Simulation summary

Within r2SCAN meta-GGA, cubic Mg₃Mo₂Al₁₈ (#227) is found to have a 1D u_rms(Mg) at 0 K of 0.065 Å, a 1D u_rms(Mo) at 0 K of 0.032 Å and a 1D u_rms(Al) at 0 K of 0.054 Å.
rhombohedral MgSb₂Te₄ (#166) was studied in r2SCAN+rVV10, where its 1D u_rms(Mg) at 0 K equals 0.065 Å, its 1D u_rms(Sb) at 0 K equals 0.043 Å and its 1D u_rms(Te) at 0 K equals 0.041 Å.
trigonal Ba₃Ge₆O₉N₄ (#143) was studied in r2SCAN meta-GGA, where its 1D u_rms(Ba) at 0 K equals 0.040 Å, its 1D u_rms(Ge) at 0 K equals 0.036 Å, its 1D u_rms(O) at 0 K equals 0.062 Å and its 1D u_rms(N) at 0 K equals 0.058 Å.
Within r2SCAN meta-GGA, monoclinic LaGeS₃ (#14) is found to have a 1D u_rms(La) at 0 K of 0.039 Å, a 1D u_rms(Ge) at 0 K of 0.042 Å and a 1D u_rms(S) at 0 K of 0.055 Å.
Within r2SCAN+U, orthorhombic U(PO₄)Cl (#63) is found to have a 1D u_rms(U) at 0 K of 0.028 Å, a 1D u_rms(P) at 0 K of 0.039 Å, a 1D u_rms(O) at 0 K of 0.061 Å and a 1D u_rms(Cl) at 0 K of 0.061 Å.
hexagonal Y₃CuSiS₇ (#173) was studied in r2SCAN meta-GGA, where its 1D u_rms(Y) at 0 K equals 0.041 Å, its 1D u_rms(Cu) at 0 K equals 0.048 Å, its 1D u_rms(Si) at 0 K equals 0.047 Å and its 1D u_rms(S) at 0 K equals 0.050 Å.
Cd3(BO3)2 (Pnnm) was studied in r2SCAN meta-GGA, where its 1D u_rms(Cd) at 0 K equals 0.039 Å, its 1D u_rms(B) at 0 K equals 0.053 Å and its 1D u_rms(O) at 0 K equals 0.058 Å.
Within r2SCAN+U, orthorhombic Ce₂SiO₄Te (#57) is found to have a 1D u_rms(Ce) at 0 K of 0.035 Å, a 1D u_rms(Si) at 0 K of 0.041 Å, a 1D u_rms(O) at 0 K of 0.056 Å and a 1D u_rms(Te) at 0 K of 0.038 Å.
Within r2SCAN meta-GGA, gamma-tin nitride is found to have a 1D u_rms(Sn) at 0 K of 0.030 Å and a 1D u_rms(N) at 0 K of 0.050 Å.
LiSr4Si4N8F (P4nc) was studied in r2SCAN meta-GGA, where its 1D u_rms(Li) at 0 K equals 0.080 Å, its 1D u_rms(Sr) at 0 K equals 0.039 Å, its 1D u_rms(Si) at 0 K equals 0.038 Å, its 1D u_rms(N) at 0 K equals 0.055 Å and its 1D u_rms(F) at 0 K equals 0.063 Å.
Within r2SCAN meta-GGA, tetragonal Ta₄Rh₅Sb₅ (#82) is found to have a 1D u_rms(Ta) at 0 K of 0.028 Å, a 1D u_rms(Rh) at 0 K of 0.032 Å and a 1D u_rms(Sb) at 0 K of 0.032 Å.
β-lithium aluminium hydride was studied in r2SCAN+rVV10, where its 1D u_rms(Li) at 0 K equals 0.112 Å, its 1D u_rms(Al) at 0 K equals 0.064 Å and its 1D u_rms(H) at 0 K equals 0.145 Å.